DFT results

We ran r2SCAN+rVV10 on Nb4AlC3(0001)/Hf5Si3(10-10) and found that its work of separation is 4.31 J/m², its shortest distance across is 2.64 Å and its contact potential is 0.05 eV.